{"compound": "ZrCoP", "space_group": "Pnma", "system": "Co migration by the interstitial mechanism, path: the easiest", "method": "r2SCAN on a learned potential's paths", "activation energy for migration [eV]": 1.68}
{"compound": "GaP", "space_group": "F-43m", "system": "He interstitial migration, zinc-blende, charge state 0", "method": "hybrid DFT (HSE06)", "E_mig for 3D diffusion [eV]": 0.75}
{"compound": "ZnO", "space_group": "P63mc", "system": "Sn interstitial migration, wurtzite, charge state +2", "method": "DFT (r2SCAN)", "energy barrier for migration within the (0 0 1) plane [eV]": 1.01, "upper bound to the energy barrier for migration in three dimensions [eV]": 1.39}
{"compound": "GeO2", "space_group": "P3121", "system": "diffusion of the N_O-V_O complex, α-quartz, charge state -1", "method": "DFT (r2SCAN)", "remark": "At the highest saddle the closed shell isn't the lowest electronic state", "E_mig for 3D diffusion [eV]": 3.35, "energy of the highest saddle point for an impurity jump [eV]": 2.89}
{"compound": "GaN", "space_group": "P63mc", "system": "Ti migration by the vacancy mechanism, wurtzite, on Ga's site, paired with a vacancy of Ga, charge -2", "method": "DFT (r2SCAN)", "energy barrier for migration within the (0 0 1) plane [eV]": 2.31, "energy of the highest saddle point for an impurity jump [eV]": 1.29, "upper bound to the energy barrier for migration in three dimensions [eV]": 2.51}
{"compound": "WS2", "space_group": "P63/mmc", "system": "Si migration by the interstitial mechanism, bulk 2H, charge 0", "method": "DFT (r2SCAN)", "energy barrier for migration within the (0 0 1) plane [eV]": 0.69, "upper bound to the energy barrier for migration in three dimensions [eV]": 2.66}
{"compound": "In2O3", "space_group": "Ia-3", "system": "Mn interstitial migration, bixbyite, charge state +2, unpaired electrons: 5", "method": "hybrid DFT (HSE06)", "E_mig for 3D diffusion [eV]": 0.78}
{"compound": "InP", "space_group": "F-43m", "system": "Ga interstitial migration, zinc-blende, charge state +3", "method": "hybrid DFT (HSE06)", "E_mig for 3D diffusion [eV]": 1.45}